Calculated properties

Q: What does DFT-r2SCAN give for hexagonal Sn<sub>3</sub>Au<sub>2</sub>Sc<sub>3</sub> (space group #189)?
A: The zz component of the Sc electric-field-gradient tensor in its principal axis system is 2.25 ×10²¹ V/m², the EFG asymmetry (Sc) is 0.16, the absolute value of eQV_zz/h at the scandium nucleus is 12.0 MHz, the max. NQR freq. (Sc) is 2.56 MHz, the zz component of the Sn electric-field-gradient tensor in its principal axis system is -10.0 ×10²¹ V/m² and the EFG asymmetry (Sn) is 0.31.

Task: estimate the DFT-r2SCAN result for Cd4BeS5 (space group I-4).
Answer: frequency-pressure slope of the highest phonon mode 14.7 cm-1/GPa, Grüneisen parameter of the highest-frequency mode 2.04, lowest mode Grüneisen constant from 50 cm-1 upwards -0.8 and B<sub>0</sub> 66 GPa